* Na2SO3 (P-3): r2SCAN average Bader volume of Na 8.4 Å^3, average Bader volume of S 11.9 Å^3, average Bader volume of O 16.3 Å^3